1. Ni6BAs2 (space group P-62m): r2SCAN total magnetic moment 0.00 μB/formula unit
2. Y3NiSi3 (space group C2/m, No. 12): r2SCAN magnetic moment per formula unit 0.24 μB
3. KGdSe2 (space group R-3m, No. 166): mBEEF (remark: other calculations of this phase find no net moment) magnetic moment 7.0 μB per formula unit
4. Bi2PtO4 (space group Cmce, No. 64): r2SCAN+D4 total spin moment per formula unit 0.00 μB
5. Nb3S7 (space group P-3): r2SCAN (remark: the magnetic order is undecided) total magnetic moment 0.00 μB per formula unit
6. Ba2Sc8Mg6Zr8PdC11 (space group R-3m, No. 166): r2SCAN (remark: the magnetic order is undecided) total spin moment 1.17 μB per formula unit
7. CoIrAl2 (space group P4/mmm, No. 123): PBEsol net magnetic moment 0.13 μB per formula unit
8. Sc4Pb2C (space group I4/mmm): r2SCAN magnetic moment 0.00 μB per formula unit
9. CoRh3Al10 (space group P63/mmc): r2SCAN total magnetic moment 0.00 μB per formula unit
10. HfZr2C2 (space group C2/m, No. 12): PBEsol magnetic moment 0.00 μB/formula unit
11. Mn5Fe (space group Cmmm, No. 65): r2SCAN magnetic moment per formula unit 0.00 μB
12. MnCoSb (space group F-43m, No. 216): PBE magnetic moment 3.56 μB/formula unit
13. GdScGe (space group I4/mmm, No. 139): r2SCAN magnetic moment 8.05 μB per formula unit
14. Cs2CoMnF6 (space group Fm-3m, No. 225): r2SCAN+rVV10 net magnetic moment 2.0 μB per formula unit
15. Fe2Cd3Ge (space group Fd-3m): PBE M_tot per f.u. 0.00 μ_B
16. BaAuH (space group P63/mmc, No. 194): r2SCAN+rVV10 magnetic moment per formula unit 0.00 μB
17. Ni3AlB (space group Pm-3m, No. 221): r2SCAN magnetic moment per formula unit 0.00 μB
18. RbCd(CO3)F (space group P-6m2, No. 187): r2SCAN total spin moment 0.00 μB/formula unit
19. CePt (space group Cmcm): r2SCAN+rVV10 total magnetic moment per formula unit 1.03 μB
20. Zr2GaAl3 (space group P63/mmc, No. 194): r2SCAN total spin moment 0.00 μB per formula unit
21. Ni5Mn2Sb (space group I4/mmm, No. 139): r2SCAN magnetic moment 0.00 μB per formula unit
22. Ba4Co2Ti2O11 (space group I4/mmm, No. 139): r2SCAN net magnetic moment 0.00 μB per formula unit
23. MgMnCl6 (space group C2, No. 5): r2SCAN+U+rVV10 M_tot per f.u. 3.00 μ_B
24. CaFe4P12 (space group Im-3): r2SCAN magnetic moment 1.63 μB/formula unit